First-principles data

sodium zinc orthosilicate (Na2ZnSiO4) in No. 7 by DFT (r2SCAN) => refractive index nb (E ∥ b) 1.632